Within r2SCAN, LaNi<sub>6</sub>Zn<sub>6</sub> (Immm) is found to have a La 5d contribution to N(E<sub>F</sub>) in states per eV per La atom of 0.68, a La 4f contribution to N(E<sub>F</sub>) in states per eV per La atom of 0.083, a Ni 3d contribution to N(E<sub>F</sub>) in states per eV per Ni atom of 0.52 and a Zn 3d contribution to N(E<sub>F</sub>) in states per eV per Zn atom of 0.011.
Sc<sub>2</sub>Ag<sub>12</sub>Al<sub>7</sub> (P-3) was studied in r2SCAN, where its Sc 3d contribution to N(E<sub>F</sub>) in states per eV per Sc atom equals 0.93, its Ag 4d contribution to N(E<sub>F</sub>) in states per eV per Ag atom equals 0.065 and its Al 3p contribution to N(E<sub>F</sub>) in states per eV per Al atom equals 0.46.
Ru<sub>2</sub>Rh<sub>3</sub> (C2/m) was studied in r2SCAN, where its Ru 4d contribution to N(E<sub>F</sub>) in states per eV per Ru atom equals 1.16 and its Rh 4d contribution to N(E<sub>F</sub>) in states per eV per Rh atom equals 0.92.
SrPd<sub>3</sub>AuIn (P-6m2) was studied in r2SCAN, where its Sr 4d contribution to N(E<sub>F</sub>) in states per eV per Sr atom equals 0.25, its Pd 4d contribution to N(E<sub>F</sub>) in states per eV per Pd atom equals 0.18, its Au 5d contribution to N(E<sub>F</sub>) in states per eV per Au atom equals 0.083, its In 5s contribution to N(E<sub>F</sub>) in states per eV per In atom equals 0.063 and its In 5p contribution to N(E<sub>F</sub>) in states per eV per In atom equals 0.49.
Fe2IrPt8 (C2/m) was studied in r2SCAN, where its Fe 3d contribution to N(E<sub>F</sub>) in states per eV per Fe atom equals 0.59, its Ir 5d contribution to N(E<sub>F</sub>) in states per eV per Ir atom equals 1.65 and its Pt 5d contribution to N(E<sub>F</sub>) in states per eV per Pt atom equals 0.78.
Within r2SCAN, Y<sub>6</sub>Pd<sub>2</sub>Zn (Immm) is found to have an Y 4d contribution to N(E<sub>F</sub>) in states per eV per Y atom of 1.09, a Pd 4d contribution to N(E<sub>F</sub>) in states per eV per Pd atom of 0.12 and a Zn 3d contribution to N(E<sub>F</sub>) in states per eV per Zn atom of 0.014.
Within r2SCAN, Mg8Au3Sn2 (Cmmm) is found to have an Au 5d contribution to N(E<sub>F</sub>) in states per eV per Au atom of 0.023, a Sn 5s contribution to N(E<sub>F</sub>) in states per eV per Sn atom of 0.020 and a Sn 5p contribution to N(E<sub>F</sub>) in states per eV per Sn atom of 0.34.
Within r2SCAN, Ti<sub>4</sub>FeCo (P4/mmm) is found to have a Ti 3d contribution to N(E<sub>F</sub>) in states per eV per Ti atom of 0.91, a Fe 3d contribution to N(E<sub>F</sub>) in states per eV per Fe atom of 0.69 and a Co 3d contribution to N(E<sub>F</sub>) in states per eV per Co atom of 0.36.
PbMn<sub>3</sub>(BO<sub>3</sub>)<sub>4</sub> (R32) was studied in r2SCAN+U, where its Pb 6s contribution to N(E<sub>F</sub>) in states per eV per Pb atom equals 0.012, its Pb 6p contribution to N(E<sub>F</sub>) in states per eV per Pb atom equals 0.014, its Mn 3d contribution to N(E<sub>F</sub>) in states per eV per Mn atom equals 0.50, its B 2p contribution to N(E<sub>F</sub>) in states per eV per B atom equals 0.013 and its O 2p contribution to N(E<sub>F</sub>) in states per eV per O atom equals 0.11.
Within r2SCAN, Y<sub>7</sub>Ni<sub>16</sub> (I-42m) is found to have an Y 4d contribution to N(E<sub>F</sub>) in states per eV per Y atom of 0.42 and a Ni 3d contribution to N(E<sub>F</sub>) in states per eV per Ni atom of 0.79.
Within r2SCAN, HfTi3Ru4 (Pmmm) is found to have a Hf 5d contribution to N(E<sub>F</sub>) in states per eV per Hf atom of 0.15, a Ti 3d contribution to N(E<sub>F</sub>) in states per eV per Ti atom of 0.27 and a Ru 4d contribution to N(E<sub>F</sub>) in states per eV per Ru atom of 0.11.
Ac2Fe2Ge2N (C2/m) was studied in r2SCAN, where its Ac 6d contribution to N(E<sub>F</sub>) in states per eV per Ac atom equals 0.27, its Ac 5f contribution to N(E<sub>F</sub>) in states per eV per Ac atom equals 0.051, its Fe 3d contribution to N(E<sub>F</sub>) in states per eV per Fe atom equals 0.29, its Ge 4s contribution to N(E<sub>F</sub>) in states per eV per Ge atom equals 0.011, its Ge 4p contribution to N(E<sub>F</sub>) in states per eV per Ge atom equals 0.12 and its N 2p contribution to N(E<sub>F</sub>) in states per eV per N atom equals 0.052.
Ba<sub>3</sub>InO (Pm-3m) was studied in r2SCAN+rVV10, where its Ba 5d contribution to N(E<sub>F</sub>) in states per eV per Ba atom equals 0.57, its In 5s contribution to N(E<sub>F</sub>) in states per eV per In atom equals 0.020, its In 5p contribution to N(E<sub>F</sub>) in states per eV per In atom equals 1.52 and its O 2p contribution to N(E<sub>F</sub>) in states per eV per O atom equals 0.007.
Within r2SCAN, YPd<sub>4</sub>Sn<sub>6</sub> (I-42m) is found to have an Y 4d contribution to N(E<sub>F</sub>) in states per eV per Y atom of 0.67, a Pd 4d contribution to N(E<sub>F</sub>) in states per eV per Pd atom of 0.26, a Sn 5s contribution to N(E<sub>F</sub>) in states per eV per Sn atom of 0.15 and a Sn 5p contribution to N(E<sub>F</sub>) in states per eV per Sn atom of 0.40.
Within r2SCAN, CeNiSn (P6<sub>3</sub>/mmc) is found to have a Ce 5d contribution to N(E<sub>F</sub>) in states per eV per Ce atom of 0.52, a Ce 4f contribution to N(E<sub>F</sub>) in states per eV per Ce atom of 1.39, a Ni 3d contribution to N(E<sub>F</sub>) in states per eV per Ni atom of 0.73, a Sn 5s contribution to N(E<sub>F</sub>) in states per eV per Sn atom of 0.010 and a Sn 5p contribution to N(E<sub>F</sub>) in states per eV per Sn atom of 0.61.
Ca2Cu3In (Fmmm) was studied in r2SCAN, where its Ca 3d contribution to N(E<sub>F</sub>) in states per eV per Ca atom equals 0.48, its Cu 3d contribution to N(E<sub>F</sub>) in states per eV per Cu atom equals 0.099, its In 5s contribution to N(E<sub>F</sub>) in states per eV per In atom equals 0.056 and its In 5p contribution to N(E<sub>F</sub>) in states per eV per In atom equals 1.19.